DFT (r2SCAN) predicts that DyCr2Si2 (I4/mmm, no. 139) has a formation energy relative to the convex hull of 0.0 meV atom⁻¹, a DOS(E_F) of 0.42 per eV per atom, a bare Sommerfeld coefficient of 4.95 mJ/(mol K²), a mass density of 6.36 g/cm^3 and a total magnetic moment μ_tot excluding 4f electrons of 0.00 μB per formula unit.